Simulation summary

formula	symmetry	method	magnetic moment per formula unit [μB]
NbTcP2	P-6m2	r²SCAN	0.00
Tl3CdNp2O9	P-3m1	r²SCAN+U	0.00
CuMg22InMo8N32	Cm	r²SCANh	0.00
Ga4TiO8	C2/m	r²SCANh	0.00